First-principles data

| Compound | Symmetry | Case | Theory | Theoretical band gap with SOC (negative for band overlap) [eV] |
|---|---|---|---|---|
| LuHI2 | R3m | temperature: 300, doping: 19 | r²SCAN's bands with HSE06's correction to the gap (with spin-orbit coupling) | 3.57 |
| LiCaSb | Pnma | temperature: 300, doping: 20 | r²SCAN's bands with HSE06's correction to the gap (with spin-orbit coupling) | 1.02 |
| zinc uranate (ZnUO4) | R-3m | temperature: 600, doping: 20 | r²SCAN's bands with HSE06's correction to the gap (with spin-orbit coupling) | 3.70 |